DFT results

Calculations on Tl₃NS₃ [R3m] with LDA yield a volume of the conventional unit cell (hexagonal axes, Z = 3) of 462.4 Å³ and a volume per atom of 22.02 Å³.
With r²SCAN, we obtain for BeCa₂Si₃ [P6/mmm] a cell volume V of 234.8 Å³ and a number of formula units Z of 2.
With r²SCAN, we obtain for Al4PAs3 [P-4m2] a unit cell volume of 177.9 Å³ and a number of formula units Z of 1.
With r²SCAN, we obtain for Ti₃ZrS₈ [C222] a volume of the unit cell of 505.8 Å³, a number of formula units Z of 2 and a volume per atom of 21.08 Å³.
With PBEsol, we obtain for ScLa₅As₆ [C2/m] a unit cell volume (24 atoms) of 650.2 Å³.
Calculations on IrAuI₄ [C2/c] with r²SCAN+rVV10 yield a cell volume of 901.0 Å³, a number of formula units Z of 4 and a volume per atom of 37.54 Å³.
Calculations on WC-type MoN [P-6m2] with PBEsol yield a volume of the conventional unit cell (2 atoms) of 19.79 Å³.
With r²SCAN, we obtain for Gd3Y5O12 [P1] a volume of the unit cell of 609.2 Å³ and a number of atoms in the cell of 40.